First-principles data

According to r2SCAN+rVV10, Pnnm FeP2(001) on C2/c Nb2O5(100) has a work of separation of 1.68 J/m², a minimum atom–atom distance between film and substrate of 1.72 Å and an interfacial dipole shift of -0.43 eV.